r2SCAN meta-GGA run on Ti6Mn7H2 in C2 finished: unit cell volume (30 atoms) = 393.9 Å³, volume per atom = 13.13 Å³
r2SCAN meta-GGA run on Ba2 La1 O6 Ta1 in C2/m, no. 12 finished: cell volume = 323.8 Å³, number of atoms in the cell = 20, volume per atom = 16.19 Å³
r2SCAN+rVV10 run on Np1 Rb2 Sn1 Te4 in P2/m, no. 10 finished: volume of the conventional unit cell (8 atoms) = 303.8 Å³
r2SCAN meta-GGA run on Au2 Cu2 Pt3 in P-1, no. 2 finished: unit cell volume = 104.4 Å³, number of atoms in the cell = 7